Simulation summary

a dielectric-dependent hybrid + SOC run on SrSnO₃–BaZrₓGe₁₋ₓO₃ (x = 0.5) heterointerface (substrate: GdScO₃(001)) (remark: this method failed a lab check: barrier for electrons) finished: conduction band step from the first layer to the second layer = 1.987 eV
r2SCAN run on SrYAuSi₃ (space group Fmmm) finished: reflectivity at 450 nm = 47 %, reflectivity at 550 nm = 45 %, reflectivity at 633 nm = 44 %, reflectivity at 650 nm = 44 %
r2SCAN+U+rVV10 run on NiTeF₂ (space group R-3m) finished: unscreened Drude plasma frequency ħω_p = 6.51 eV, unscreened plasma energy (minimum over polarisation directions) = 0.03 eV, ħω of the lowest plasmon = 4.77 eV, interband absorption onset energy = 2.07 eV, spectral width of the transmission window above the plasmon = 0.45 eV, localized surface plasmon resonance quality factor −ε1/ε2 at 633 nm = 6.7
r2SCAN run on LaRh5 (space group Imma) finished: density of states at the Fermi level = 1.16 per eV per atom
r2SCAN run on SrVTeO₆ (space group P-31c) finished: mean V spin magnetic moment including the spin polarization it induces = 1 μB
r2SCAN run on RbAg₃Cd(CN)₆ (space group P312) finished: n (E ⊥ c) = 1.656, nc = 1.707
HSE06 run on Li₂V₃SbO₈ (space group R-3m) finished: magnitude of the largest V magnetic moment within atomic spheres = 1.53 μB
r2SCAN run on ScRuP (space group P-62m), (10-10) surface, ending in Sc over P finished: E_vac − EF = 3.56 eV